First-principles data

PBEsol+DMFT at 600 K with a fixed double counting gives Ti4CuN2 in Cmcm a magnetic-ion contribution to the states at the poorer edge of the DMFT gap (0 if there is no gap or a wide band sets it) of 0.00 % and an electronic heat capacity coefficient by DMFT of 10.43 mJ/(mol K²).